First-principles data

r²SCAN run on VCrRh6 [P4/mmm] finished: unit cell volume (Z = 1) = 107.9 Å³
LDA run on rhombohedral MoPd3 [R-3m] finished: unit cell volume (hexagonal axes, 12 atoms) = 171.8 Å³
r²SCAN+rVV10 run on tetragonal AgCuAl2S4 [I-4] finished: unit cell volume (16 atoms) = 312.5 Å³
r²SCAN+U+rVV10 run on monoclinic PdCrBr6 [C2/m] finished: unit cell volume = 441.6 Å³, number of formula units Z = 2, volume per atom = 27.60 Å³
PBEsol run on PtNi2Al3 [P4/mmm] finished: unit cell volume (Z = 1) = 75.67 Å³
BEEF-vdW run on tetragonal TaRhCoHg [I-4m2] finished: unit cell volume (8 atoms) = 125.1 Å³, volume per atom = 15.64 Å³
PBE run on LaCrGe3 [P63/mmc] finished: unit cell volume = 192.3 Å³, number of formula units Z = 2, volume per atom = 19.23 Å³
r²SCAN run on Ac5Si4 [P6/mmm] finished: unit cell volume = 549.2 Å³, number of formula units Z = 2
r²SCAN+rVV10 run on monoclinic TcO3F (pertechnetyl fluoride) [P2_1/c] finished: unit cell volume (20 atoms) = 255.2 Å³, volume per atom = 12.76 Å³
MACE-MPA-0 (machine-learned potential) run on C14 ZrMn2 [P63/mmc] finished: unit cell volume = 174.4 Å³, number of formula units Z = 4
PBEsol run on monoclinic Au2HgSiSSe3 [Cm] (remark: doubtful: it relaxed to a cell whose proportions differ from the given one's by over 8%) finished: unit cell volume (Z = 2) = 376.1 Å³
r²SCAN run on hexagonal MnCN2 (manganese carbodiimide) [P6_3/mmc] finished: unit cell volume (8 atoms) = 90.64 Å³, volume per atom = 11.33 Å³
r²SCAN run on rhombohedral Ga2AlB2Sb5 [R3m] finished: unit cell volume (hexagonal axes, 60 atoms) = 1477 Å³
EAM (force field) run on hexagonal PtPd [P-6m2] finished: unit cell volume (Z = 1) = 29.76 Å³
optB86b-vdW run on orthorhombic Nb3B4 [Immm] finished: unit cell volume (14 atoms) = 147.6 Å³, volume per atom = 10.54 Å³
r²SCAN run on B2Al2NP3 [C2] finished: unit cell volume = 213.5 Å³, number of formula units Z = 2